At the DFT (r2SCAN) level, CuPt2Zn (Cmmm) shows an E_hull of 0.0 meV/atom, an atomisation energy per atom of 4.60 eV per atom, a DOS(E_F) of 0.34 per eV per atom, a bare linear specific-heat coefficient γ_b of 3.24 mJ/(mol K²), a mass density of 15.64 g/cm^3 and a formation energy per atom including spin-orbit coupling of -0.391 eV per atom.

According to DFT (r2SCAN), AcK2O4Sr (P2/m) has an E_hull of 70 meV/atom, an atomisation energy per atom of 4.65 eV per atom, a DOS(E_F) of 0.47 per eV per atom, a bare linear specific-heat coefficient γ_b of 8.80 mJ/(mol K²), a mass density of 4.94 g/cm^3 and a formation energy per atom including spin-orbit coupling of -2.373 eV per atom.

At the DFT (r2SCAN) level, Ag7Al4Zn (C2/m) shows an E_hull of 31 meV/atom, an atomisation energy per atom of 3.01 eV per atom, a DOS(E_F) of 0.21 per eV per atom, a bare linear specific-heat coefficient γ_b of 6.1 mJ/(mol K²) and a mass density of 7.93 g/cm^3.

According to DFT (r2SCAN), Zr6Co23 (Fm-3m) has an E_hull of 0.0 meV/atom, an atomisation energy per atom of 5.12 eV per atom, a DOS(E_F) of 0.68 per eV per atom, a bare linear specific-heat coefficient γ_b of 46.1 mJ/(mol K²) and a mass density of 8.35 g/cm^3.

According to DFT (r2SCAN), Ba3Pt8Ag (R3m) has an E_hull of 26 meV/atom, an atomisation energy per atom of 5.20 eV per atom, a DOS(E_F) of 0.62 per eV per atom, a bare linear specific-heat coefficient γ_b of 17.5 mJ/(mol K²), a mass density of 14.21 g/cm^3 and a formation energy per atom including spin-orbit coupling of -0.625 eV per atom.

At the DFT (r2SCAN) level, MoRhTa2 (P4/mmm) shows an E_hull of 25 meV/atom, an atomisation energy per atom of 7.11 eV per atom, a DOS(E_F) of 0.64 per eV per atom, a bare linear specific-heat coefficient γ_b of 6.00 mJ/(mol K²), a mass density of 14.31 g/cm^3 and a formation energy per atom including spin-orbit coupling of -0.375 eV per atom.

According to DFT (r2SCAN), Au2Ga3Mg4 (P-1) has an E_hull of 82 meV/atom, an atomisation energy per atom of 2.75 eV per atom, a DOS(E_F) of 0.28 per eV per atom, a bare linear specific-heat coefficient γ_b of 5.85 mJ/(mol K²), a mass density of 6.83 g/cm^3 and a formation energy per atom including spin-orbit coupling of -0.301 eV per atom.

At the DFT (r2SCAN) level, Hf5ScZr6 (Cmmm) shows an E_hull of 101 meV/atom, an atomisation energy per atom of 5.75 eV per atom, a DOS(E_F) of 1.43 per eV per atom, a bare linear specific-heat coefficient γ_b of 40.4 mJ/(mol K²), a mass density of 8.93 g/cm^3 and a formation energy per atom including spin-orbit coupling of 0.074 eV per atom.

At the DFT (r2SCAN) level, Cr2Ni5Rh (Immm) shows an E_hull of 63 meV/atom, an atomisation energy per atom of 4.43 eV per atom, a DOS(E_F) of 1.19 per eV per atom, a bare linear specific-heat coefficient γ_b of 22.48 mJ/(mol K²) and a mass density of 8.94 g/cm^3.

According to DFT (r2SCAN), Al3TiZr4 (Pmma) has an E_hull of 95 meV/atom, an atomisation energy per atom of 5.13 eV per atom, a DOS(E_F) of 0.55 per eV per atom, a bare linear specific-heat coefficient γ_b of 10.32 mJ/(mol K²) and a mass density of 5.21 g/cm^3.

According to DFT (r2SCAN), Au2NiSc (I-4m2) has an E_hull of 113 meV/atom, an atomisation energy per atom of 4.42 eV per atom, a DOS(E_F) of 0.32 per eV per atom, a bare linear specific-heat coefficient γ_b of 3.00 mJ/(mol K²), a mass density of 12.92 g/cm^3 and a formation energy per atom including spin-orbit coupling of -0.568 eV per atom.

At the DFT (r2SCAN) level, INpO8P2 (P-1) shows an E_hull of 63 meV/atom, an atomisation energy per atom of 5.23 eV per atom, a DOS(E_F) of 0.45 per eV per atom, a bare linear specific-heat coefficient γ_b of 12.6 mJ/(mol K²) and a mass density of 3.93 g/cm^3.